Calculations on tetragonal Ti2SrBaO6 (space group P4mm) with DFT-r2SCAN yield a cell volume (10 atoms) of 124.5 Å³.